rhombohedral InScAl₂O₆ (R3); SevenNet-l3i5 (machine-learned potential); cell volume (hexagonal axes, 30 atoms): 309.2 Å³; volume per atom: 10.31 Å³